Simulation summary

We ran r²SCAN on La4Cu4O4SSe3 [P4mm] (+1.6% uniaxial strain along [110]) and found that its theoretical band gap is 1.83 eV.
When La6CoRu2Au [R3] is calculated with r²SCAN, the Drude plasma energy ħΩ_p is 2.23 eV, the RMS Fermi velocity is 3.25 ×10⁵ m/s, the resistivity–mean free path product (ρλ) is 34.2 ×10⁻¹⁶ Ω m², the ħω_p,min is 2.08 eV, the ωp,max is 2.50 eV and the resistivity scaling figure of merit ρλ for the best axis is 27.1 ×10⁻¹⁶ Ω m².
When CuIn2SnBi [P3m1] (in the unit cell of AuIn2SnBi) is calculated with GGA-PBEsol, the lowest zone-center optical phonon frequency (negative if imaginary) is 44.76 cm^-1.
When fluorine [R-3m] is calculated with rVV10, the lowest zone-center optical phonon frequency (negative if imaginary) is 67.01 cm^-1.
We ran HISS on the (100) surface of Na5InS4 [P21/m] (13.4 Å film) (remark: doubtful: it includes the strain energy of another functional's geometry) and found that its surface energy γ is 0.42 J m-2.
We ran r²SCAN on BiPtGaO6 [P-31c] and found that its ΔHf is -1.12 eV/atom.
When hole transport in majindeite (Mg2Mo3O8) is calculated with HSE06+SOC (remark: The holes are so heavy that they may hop rather than move in bands, which the calculation assumes), the Seebeck coefficient (1e+18 cm⁻³ doping, 300 K) is 850 μV/K, the Seebeck coefficient (1e+19 cm⁻³ doping, 300 K) is 652 μV/K, the Seebeck coefficient (1e+20 cm⁻³ doping, 300 K) is 453 μV/K and the Seebeck coefficient (1e+21 cm⁻³ doping, 300 K) is 252 μV/K.
When Fe17Ni12 [I-43m] is calculated with r²SCAN, the DOS at the Fermi level is 0.72 per eV per atom.